Simulation summary

1. Ga3LuO6 (Pbca, No. 61): r2SCAN calculated E_gap 3.3 eV
2. AgFr2I5 (Fmmm, No. 69): r2SCAN+rVV10 ΔE_hull 41 meV/atom, density 5.21 g cm⁻³, formation energy E_f calculated with spin–orbit coupling (SOC) -0.921 eV/atom
3. glassy tantalum zirconium lanthanum oxide (Zr/(Ta+Zr+La) = 0.3, La/(Ta+Zr+La) = 0.2): r2SCAN+rVV10 (remark: a learned potential made the glass) density 6.991 g cm⁻³, Young's modulus 103.633 GPa, avg. CN of cations 6.376, average bond distance 2.157 angstrom, E_form -3.377 eV/atom
4. ZnAg4 (R-3m, No. 166): r2SCAN V/N 17 Å3/atom
5. iridium(111) (Fm-3m) on Li2PdO2(001) (Immm): r2SCAN+rVV10 shortest interatomic distance across the interface 2.41 angstrom, interface dipole (ID) 2.13 eV
6. VSn3Sr4O12 (Fmmm, No. 69): r2SCAN+U net spin moment 0.1 Bohr magnetons per atom
7. NaSbO3/PbHf0.25Ge0.75O3 on LSAT(001): a dielectric-dependent hybrid with spin–orbit coupling VBO (NaSbO3 − PbHf0.25Ge0.75O3) -1.70 eV, calculated band gap of NaSbO3 3.63 eV, calculated band gap of PbHf0.25Ge0.75O3 3.13 eV
8. Pd2LaGeSi (I4mm, No. 107): r2SCAN Drude plasma energy ħΩ_p 5.11 eV, root-mean-square Fermi velocity 6.19 ×10⁵ m/s, bulk resistivity × electron mean free path 12.3 ×10⁻¹⁶ Ω m², ωp,min 4.46 eV, largest principal plasma frequency 6.20 eV, ρλ along the most favorable axis 8.72 ×10⁻¹⁶ Ω m²